DFT results

Task: estimate the PBEsol+DMFT result for Y₄Co₃Zn (Pmm2, orthorhombic) (-1% biaxial strain in the (010) plane).
Answer: Sommerfeld parameter γ 35.424 mJ/(mol K²)

Task: estimate the PBEsol+DMFT result for PtRhCo₈ (P4/m, tetragonal) (+1% biaxial strain in the (001) plane).
Answer: Sommerfeld parameter γ 155.2 mJ/(mol K²)

Q: What does PBEsol+DMFT give for MnV₄Co₂Pd (I4/mmm, tetragonal)?
A: The Sommerfeld parameter γ is 88.00 mJ/(mol K²).

Task: estimate the PBEsol+DMFT result for Ta₂PdSb₃ (P-4m2, tetragonal).
Answer: Sommerfeld parameter γ 9.090 mJ/(mol K²)